crystal & space group & system & method & remark & result & experiment \\
\hline
Ca3Ga4O9 & Cmm2 & - & HSE06 & - & calculated direct gap E$_g$^dir 4.43 eV; calculated electronic band gap E$_g$ with SOC included 4.43 eV & - \\
monoclinic Ca$_2$NbMoO$_6$ & No. 14 & calculated at 300 K & r²SCAN+U & - & a-axis κ$_{ph}$ within one 100 nm crystallite 4.3 W/m-K; κ$_L$ along b in a single 100 nm grain 4.1 W/m-K; intragrain lattice thermal conductivity along c for a grain size of 100 nm 4.3 W/m-K & - \\
(011) orthorhombic CaYZn$_{10}$ surface & No. 47 & - & r2SCAN & - & E$_{surf}$ 1.17 J/m² & - \\
monoclinic Pt$_5$Cu$_7$ & No. 8 & ε$_{biax}$ = +3% in the (001) plane & MEAM (force field) & - & energy relative to the unstrained structure 9.123 meV atom⁻¹; mean in-plane stress σ$_∥$ (positive = tensile) 3.537 GPa & - \\
monoclinic FeP$_3$O$_{11}$ & No. 15 & - & r²SCAN+U & - & largest local spin moment inside an integration sphere 4.10 μ_B; average spin splitting within 1 eV below the valence band maximum 0.025 eV; avg. spin splitting (CBM to CBM + 1 eV) 0.011 eV; min E(other magnetic orders) − min E(altermagnetic orders) 3.1 meV per magnetic atom & - \\
monoclinic ordered Sc$_2$Se$_{2.5}$S$_{0.5}$ & No. 12 & p-type transport & r²SCAN + SOC & The undoped crystal's own electrons and holes change the coefficient by 10 μV/K or more up to 10²⁰ per cm³ at 300 K, up to 10²⁰ at 600 K and up to 10²¹ at 900 K, and the second set's often at heavier doping and lower temperature too. Those values, of which some even have their sign reversed, hang on the overlap, and on giving electrons and holes the same relaxation time. r2SCAN can close a real gap. HSE06 gives these bands a gap of 0.40 eV & maximum PF/τ at 300 K 4.6 ×10¹⁰ W/(m K² s); maximum PF/τ at 600 K 12 ×10¹⁰ W/(m K² s); maximum PF/τ at 900 K 17 ×10¹⁰ W/(m K² s) & - \\
hexagonal V$_2$OsC & No. 194 & neutral C-site vacancy, C-rich chemical potentials & r2SCAN & - & energy of formation 2.14 eV & - \\
K3Na3CdCl8 & R-3m & - & r²SCAN+rVV10 & - & atomic volume 26.8 Å³ per atom & - \\
orthorhombic KGdFeO$_3$ & No. 63 & - & r²SCAN+U & - & Fe–O nearest-neighbor distance 1.89 Å; Gd–O nearest-neighbor distance 2.32 Å; K–O nearest-neighbor distance 2.85 Å & - \\
(201) pyrite-type tin dioxide surface & No. 205 & - & r2SCAN & - & E$_{surf}$ 1.49 J/m² & - \\
orthorhombic Ag$_3$NbO$_4$ & No. 31 & - & r2SCAN & - & E above hull 90 meV atom⁻¹; crystal binding energy relative to isolated atoms 4.58 eV/atom; crystallographic density D$_x$ 6.12 g/cm^3 & - \\
mozartite CaMnSiO$_4$(OH) & - & - & r²SCAN+U shifted to the HSE06 gap & - & refractive index for 589 nm light polarised parallel to the a-axis 1.93; index of refraction along b at a wavelength of 589 nm 1.84; n (E ∥ c, λ = 589 nm) 1.86 & refractive index = 1.84 (mozartite, at 589 nm, least principal value) \\
(100) monoclinic SrYScTe$_4$ surface & No. 10 & terminated by a half-occupied layer of Sc, with Te beneath, from the bulk band edges & r²SCAN+rVV10 & - & VBM depth below vacuum 4.09 eV & - \\
orthorhombic TiSnO$_4$ & No. 65 & p-type transport & r²SCAN + SOC & - & thermopower at 300 K for a doping level of 1e+18 cm⁻³ 560 μV/K; thermopower at 300 K for a doping level of 1e+19 cm⁻³ 363 μV/K; thermopower at 300 K for a doping level of 1e+20 cm⁻³ 177 μV/K; thermopower at 300 K for a doping level of 1e+21 cm⁻³ 54 μV/K & - \\
tetragonal LaNiZnSn$_2$ & No. 129 & - & r2SCAN & - & worst-axis resistivity scaling figure of merit ρ$_0$ × λ 39.8 ×10⁻¹⁶ Ω m² & - \\
orthorhombic IrAg$_2$Zn$_8$ & No. 71 & - & r2SCAN & - & N_5d(E$_F$) of Ir in states/(eV·Ir atom) 0.47; N_4d(E$_F$) of Ag in states/(eV·Ag atom) 0.030; N_3d(E$_F$) of Zn in states/(eV·Zn atom) 0.005 & - \\